Simulation summary

Task: estimate the GGA-PBE result for Pb2ZrNbO6 (P4mm, No. 99).
Answer: unit cell volume (Z = 1) 144.8 Å³

Task: estimate the r2SCAN+rVV10 result for NbSn3S8 (P-3m1, No. 164).
Answer: volume of the unit cell 271.9 Å³, number of formula units Z 1 and volume per atom 22.66 Å³

Q: What does r²SCAN give for Pb3ZnSTe2Se (Pm, No. 6)?
A: The unit-cell volume (Z = 1) is 251.0 Å³.

Q: What does HSE give for ScBiO4 (Cmmm, No. 65)?
A: The unit cell volume is 152.8 Å³, the number of atoms in the cell is 12 and the volume per atom is 12.73 Å³.

Q: What does rVV10 give for TiSnPt3Se10 (P3m1, No. 156)?
A: The volume of the conventional unit cell is 346.7 Å³ and the number of formula units Z is 1.

Task: estimate the GGA-PBEsol result for cubic Laves phase ScAl2.
Answer: cell volume V 426.5 Å³, number of atoms in the cell 24 and volume per atom 17.77 Å³

Task: estimate the r²SCAN result for KB3O5 (C2/c, No. 15).
Answer: cell volume V 838.1 Å³ and number of atoms in the cell 72

Q: What does r²SCAN give for SrPbSb2O4Cl2 (Amm2, No. 38)?
A: The unit cell volume is 379.0 Å³, the number of formula units Z is 2 and the volume per atom is 18.95 Å³.